Simulation summary

1. CsNaTlCl₆ (space group Cm, monoclinic): r2SCAN+rVV10 volume per atom 29.2 Å³ per atom
2. Ag₃InTiSe₄ (space group P4̄3m, cubic): r2SCAN+rVV10 volume per atom 27.6 Å³ per atom